Computed values

Formula & Symmetry & Case & Method & Remark & Result \\
\hline
palladium(II) hexafluoropalladate(IV) (PdF3) & R-3c, no. 167 & F 1s core level, reference: LiF, in space group 225 & r²SCAN & - & core-electron binding energy shift (ΔCEBE) 0.87 eV; initial-state BE shift 3.89 eV; final-state screening contribution to the chemical shift -3.03 eV \\
Co4Sc4Ge7 & I4/mmm, no. 139 & - & r²SCAN & - & magnetic moment 0.00 μ_B/atom \\
Ir2ScY2 & C2/m, no. 12 & - & r²SCAN & - & bulk modulus K 106 GPa \\
MgAg6In2 & P42/mnm & - & r²SCAN & - & ħω_p 7.05 eV; root-mean-square Fermi velocity 11.4 ×10⁵ m/s; product of resistivity and mean free path 11.7 ×10⁻¹⁶ Ω m²; minimum plasma frequency 6.95 eV; ħω_p (max) 7.10 eV; best-axis ρλ 11.6 ×10⁻¹⁶ Ω m² \\
Cs3BiPa2O9 & P-3m1 & - & r²SCAN & - & energy above the hull (EAH) 18 meV per atom; cohesive energy of the solid 5.44 eV/atom; mass per unit volume 7.98 g cm⁻³; formation energy with SOC -2.581 eV/atom \\
Ag3V4O12 & P1 & - & r²SCAN & - & V–O nearest-neighbor distance 1.62 angstrom; Ag–O nearest-neighbor distance 2.13 angstrom \\
zinc monoxide (ZnO) & P3m1, no. 156 & - & r2SCAN with spin–orbit coupling & The undoped crystal's own electrons and holes change the coefficient by 10 μV/K or more up to 10¹⁸ per cm³ at 900 K, and the second set's often at heavier doping and lower temperature too. Those values hang on the gap, and on giving electrons and holes the same relaxation time. r2SCAN usually makes a gap too narrow. HSE06 gives these bands a gap of 2.44 eV & intrinsic a-axis conductivity per unit relaxation time (σa/τ) at T = 900 K 0.0080 ×10¹⁸ per Ω m s; intrinsic electrical conductivity in the c direction divided by the relaxation time at 900 K 0.0076 ×10¹⁸ per Ω m s \\
digallium trisulfide (Ga2S3) & Cm, no. 8 & - & r²SCAN & - & hole Fröhlich coupling constant 2.2; electron polaron coupling constant α 0.98 \\
Zn3Au2Pt2 & C2/m, no. 12 & - & r²SCAN & - & bare Drude plasma energy 6.76 eV; minimum unscreened ħω_p over polarizations 6.13 eV; Q_LSP (−ε′/ε″) at 633 nm 0.42; solar absorptance αs (opaque) 32 %; VLT (10 nm film) 28 %; spectral extent of optical hyperbolicity 0.00 eV \\
YScCu2Si2 & P-3m1 & - & r²SCAN & - & interband imaginary permittivity ε″ at 0.5 eV 33; interband imaginary permittivity ε″ at 0.75 eV 38; interband imaginary permittivity ε″ at 1 eV 32; interband imaginary permittivity ε″ at 1.25 eV 28; interband imaginary permittivity ε″ at 1.5 eV 23; interband imaginary permittivity ε″ at 2 eV 15 \\
VMg5O6 & C2/m, no. 12 & - & r2SCAN+U & - & √⟨u_a²⟩ of Mg at 298 K 0.063 angstrom; rms displacement of Mg along the b axis at 298 K 0.064 angstrom; rms displacement of Mg along c at 298 K 0.064 angstrom; √⟨u_a²⟩ of V at 298 K 0.054 angstrom; rms displacement of V along the b axis at 298 K 0.053 angstrom; rms displacement of V along c at 298 K 0.054 angstrom \\
Sr2RhZn2 & C2/m & - & r²SCAN & - & interband imaginary permittivity ε″ at 0.5 eV 70; interband imaginary permittivity ε″ at 0.75 eV 46; interband imaginary permittivity ε″ at 1 eV 29; interband imaginary permittivity ε″ at 1.25 eV 20; interband imaginary permittivity ε″ at 1.5 eV 16; interband imaginary permittivity ε″ at 2 eV 15 \\
CaYON & P4/mmm & - & r²SCAN & - & C11 295 GPa; C12 75.5 GPa; C13 69.3 GPa; C33 270 GPa; C44 103 GPa; C66 108 GPa \\
SnMgCa & P-62m, no. 189 & - & r²SCAN & - & shear modulus 37.4 GPa; Young's modulus E 87.7 GPa; negative ratio of transverse to axial strain 0.17; mass per unit volume 3.79 g cm⁻³; bulk modulus 44.7 GPa; universal anisotropic index 0.02 \\
Al8Mo3 & C2/m, no. 12 & substitutional W on the Mo site (W(Mo)) (11-fold site), 1 out of 9 & HSEsol+SOC & doubtful: the average over energy may be far from the value at the Fermi level itself, and can even change the other way & N(E) within ~0.4 eV of EF 0.100 states/eV per atom \\
CsZn4BO11P2 & P2_1/m, no. 11 & - & r²SCAN & - & energy above the hull (EAH) 0.0 meV per atom; cohesive energy of the solid 4.87 eV/atom; mass per unit volume 3.82 g cm⁻³ \\
Cu2Sr2AsP & P-6m2, no. 187 & - & r²SCAN & - & average atomic basin volume of strontium from Bader analysis 18.5 Å3; average atomic basin volume of copper from Bader analysis 17.6 Å3; average atomic basin volume of arsenic from Bader analysis 29.0 Å3; average atomic basin volume of phosphorus from Bader analysis 27.9 Å3 \\
Na3CO3Cl & R-3c, no. 167 & - & r²SCAN & - & energy above the hull (EAH) 17 meV per atom; cohesive energy of the solid 4.50 eV/atom; mass per unit volume 2.41 g cm⁻³ \\
CsRbPb2I6 & Pmn21 & - & r²SCAN & - & transverse elastic wave velocity in the polycrystal 1.110 km s⁻¹; θD from elastic constants 103.3 K \\
CuLa3GeS7 & P6_3, no. 173 & - & r²SCAN & - & CBM effective mass 1.00 mₑ \\
Cd5S3Se2 & I-4m2, no. 119 & - & LDA & - & E_f -0.64 eV/atom \\
CoFeLaB2 & I-4m2, no. 119 & - & r²SCAN & - & shear modulus 76.9 GPa; Young's modulus E 195 GPa; negative ratio of transverse to axial strain 0.27; mass per unit volume 6.83 g cm⁻³; bulk modulus 138 GPa; universal anisotropic index 0.99 \\
HfPd8Ga2 & C2/m & - & r²SCAN & - & Pd–Ga nearest-neighbor distance 2.47 angstrom; Hf–Pd nearest-neighbor distance 2.67 angstrom \\
LVOP (LiVO(PO4)) & Pnma, no. 62 & T = 600 K & r2SCAN+U & - & median free path ℓ of the phonons that carry heat 4.3 nm; median group velocity of heat-carrying phonons 3.7 km s⁻¹; median phonon scattering time for heat-carrying modes 1.3 ps \\